First-principles data

* Al2SbP in P-4m2, holes: r2SCAN + spin-orbit coupling (remark: The undoped crystal's own electrons and holes change the coefficient by 10 μV/K or more up to 10¹⁸ per cm³ at 900 K, and the second set's often at heavier doping and lower temperature too. Those values hang on the gap, and on giving electrons and holes the same relaxation time. r2SCAN usually makes a gap too narrow. HSE06 gives these bands a gap of 1.05 eV) maximum power factor divided by relaxation time at room temperature with a Seebeck coefficient magnitude of at least 100 μV/K 5.7 ×10¹⁰ W/(m K² s)
* orthorhombic CuZr3O in Cmcm, #63, dilute solid solution of silicon: r²SCAN (remark: it replaces Cu) enthalpy of dissolution per solute atom at saturation 0.22 eV, volume change 0.6 Å³ per solute atom
* monoclinic Al6ZnY2 in C2/m, #12: r²SCAN DOS within ~0.2 eV of EF 0.269 states/eV per atom
* tetragonal MgCa2Sr2 in I4/mmm, #139: r²SCAN absorptive part of the interband relative permittivity at 0.5 eV 68, absorptive part of the interband relative permittivity at 0.75 eV 33, absorptive part of the interband relative permittivity at 1 eV 18, absorptive part of the interband relative permittivity at 1.25 eV 9.8, absorptive part of the interband relative permittivity at 1.5 eV 6.3, absorptive part of the interband relative permittivity at 2 eV 4.2
* vuagnatite (CaAlSiO5H): r²SCAN average on-site IFC (Ca) 155 N/m, average on-site IFC (Al) 331 N/m, average on-site IFC (H) 191 N/m, average on-site IFC (Si) 704 N/m, average on-site IFC (O) 321 N/m
* monoclinic Ir4NiCa15O24 in P2, #3: r2SCAN+U ΔEf -2.57 eV per atom
* tetragonal MoZrHf2 in P4/mmm, #123: r²SCAN density of states at the Fermi level 1.49 per eV per atom
* cubic GaMgCaSr in F-43m, #216: r²SCAN (remark: metallic, and in good metals electrons carry most of the heat) ratio of bulk to shear moduli (K/G) 1.53, longitudinal wave velocity 4.21 km/s, vt 2.49 km/s, average sound velocity 2.75 km/s, ΘD 265 K, amorphous limit of the lattice thermal conductivity 0.53 W m⁻¹ K⁻¹
* tetragonal Ag2La2O2SeS in P4mm, #99: r2SCAN shifted to the HSE06 gap calculated absorption onset relative to the band gap 0.05 eV, photon energy at which the direct absorption coefficient reaches 10 μm⁻¹ 3.49 eV, linear absorption coefficient (direct transitions, 589 nm) 0.00 per μm, ideal PCE at 0.5 μm absorber thickness (direct transitions only) 15.7 %
* hexagonal CuSrAs in P63/mmc, #194: HSE calculated E_gap 0.53 eV
* wurtsalt ZrZnN2, zinc on the nitrogen site, site 1c at 2/3 1/3 0.19: r2SCAN with HSE06 band edges ε(0/-1) − Ev 2.46 eV, Ec − ε(0/-1) 0.74 eV, ε(-1/-2) − Ev 2.60 eV, Ec − ε(-1/-2) 0.60 eV
* tetragonal AuNiYSi2 in I-4m2, #119: r²SCAN G-modulus 63.5 GPa, E-modulus 165 GPa, lateral contraction ratio ν 0.30, calculated density 8.06 g/cm³, bulk modulus under hydrostatic loading 137 GPa, elastic anisotropy (universal index) 0.20
* MgZn17In in R3m: r²SCAN 450 nm reflectance 84 %, 550 nm reflectance 83 %, 633 nm reflectance 82 %, 650 nm reflectance 82 %
* Ca2IrZn3Ge4 in P-4m2: r²SCAN calculated electronic band gap Eg with SOC included 0.00 eV
* orthorhombic GaNb3Si in Cmmm, #65: r²SCAN G-modulus 116 GPa, E-modulus 289 GPa
* rhombohedral Sc8CN3S4 in R-3m, #166: r²SCAN Vzz(C) 0.18 ×10²¹ V/m², electric field gradient asymmetry η at the carbon nucleus 0.00, Vzz(N) 0.23 ×10²¹ V/m², electric field gradient asymmetry η at the nitrogen nucleus 0.71, unsigned quadrupole coupling constant (QCC) of N 0.113 MHz, highest N NQR frequency 0.105 MHz